Computed values

Calculations on RhNiAl2 (space group Fm-3m, No. 225) with BEEF-vdW yield a bulk modulus of 170 GPa.
Calculations on MgAs2P2 (space group P2_1/c, No. 14) with PBEsol yield a bulk modulus of 54 GPa.
With r²SCAN, we obtain for Sc4NiIr2 (space group R-3m, No. 166) a bulk modulus of 126 GPa.
Calculations on CdCu4S5 (space group I-4) with MACE-MPA-0 (machine-learned potential) yield a bulk modulus of 70 GPa.